Computed values

| formula | space group | functional | result |
|---|---|---|---|
| ordered Cd0.5Mg0.5S0.5Se0.5 | Pmm2 | MACE-MPA-0 (machine-learned potential) | conventional cell volume (4 atoms) 106.7 Å³; volume per atom 26.66 Å³ |
| rock-salt YN | Fm-3m | GGA-PBE | conventional cell volume (Z = 4) 118.1 Å³ |